First-principles data

[DFT-r2SCAN] K3InC12O12F18 [P-3]: elastic constant (C11) = 17.2 GPa, elastic constant (C12) = 5.2 GPa, elastic constant (C13) = 7.7 GPa, elastic constant (C33) = 18.5 GPa, elastic constant (C44) = 7.3 GPa, elastic constant (C14) = 1.5 GPa
[r²SCAN+U] NiP3O9 [Pbcm] (remark: elastically unstable): elastic constant (C44) = 38.0 GPa, elastic constant (C55) = 17.4 GPa, elastic constant (C66) = -3.2 GPa